SnTa2O6 (space group C2/c), Ti on Ta's site, in the growth that favours it most
functional: r2SCAN with HSE06 band edges
remark: further charges may be stable
formation energy with Fermi level in mid gap: 0.24 eV

orthorhombic FeS2, Br-on-S substitution, defect formation energy minimized over growth conditions
functional: r2SCAN with HSE06 band edges
formation energy with Fermi level in mid gap: 2.74 eV

Na2PbI4 (space group Cmmm), Tl on Pb's site, in the growth that favours it most
functional: r2SCAN+rVV10 with HSE06 band edges
formation energy with Fermi level in mid gap: 0.67 eV

Ba2SrSeO6 (space group Fm-3m), interstitial O, in the growth that favours it most
functional: r2SCAN with HSE06 band edges
remark: further charges may be stable
formation energy with Fermi level in mid gap: 2.70 eV

Ca2NF (space group Fd-3m), C-on-N substitution, defect formation energy minimized over growth conditions
functional: r2SCAN with HSE06 band edges
remark: further charges may be stable
formation energy with Fermi level in mid gap: 2.03 eV

Ag2Ti4O9 (space group C2/m), F-on-O substitution, 4i, frac. coords. 0.48 0 0.14, atomic μ fixed by the host's decomposition phases
functional: r2SCAN with HSE06 band edges
remark: further charges may be stable
formation energy with Fermi level in mid gap: 0.85 eV

MgGeTe2 (space group R-3m), N-on-Te substitution, defect formation energy minimized over growth conditions
functional: r2SCAN+rVV10 with HSE06 band edges
formation energy with Fermi level in mid gap: 1.93 eV

ScO2 (space group C2/m), interstitial H, atomic chemical potentials pinned by the products of host decomposition
functional: r2SCAN with HSE06 band edges
formation energy with Fermi level in mid gap: 2.48 eV

TlSbP2S6 (space group P21), P vacancy, site 2a at 0.19 0.29 0.33, in the growth that favours it most
functional: r2SCAN+rVV10 with HSE06 band edges
remark: further charges may be stable; From another starting structure this defect rearranged the whole cell, so a lower form exists, its energies are upper limits, and its levels may be wrong
formation energy with Fermi level in mid gap: 0.99 eV

CaMg3SiN4 (space group I41/a), C-on-N substitution, at (0.05, 0.43, 0.7), Wyckoff 16f, defect E_form minimized over allowed chemical potentials
functional: r2SCAN with HSE06 band edges
formation energy with Fermi level in mid gap: 1.57 eV

Sc2(CN2)3 (space group R-3c), P on N's site, in equilibrium with the phases into which the crystal would decompose
functional: r2SCAN with HSE06 band edges
remark: further charges may be stable
formation energy with Fermi level in mid gap: 3.86 eV

Ag2ZnSiS4 (space group Pc), missing Ag atom, 2a position (0, 0.15, 0), optimal growth conditions for forming this defect
functional: r2SCAN with HSE06 band edges
formation energy with Fermi level in mid gap: -0.03 eV